First-principles data

r2SCAN meta-GGA run on ordered Cd₀.₂₅Hg₀.₇₅Se₀.₂₅Te₀.₇₅ (R3m) finished: conventional cell volume (hexagonal axes, 24 atoms) = 813.1 Å³
r2SCAN meta-GGA run on cubic antiperovskite rubidium auride oxide finished: volume of the unit cell (5 atoms) = 167.3 Å³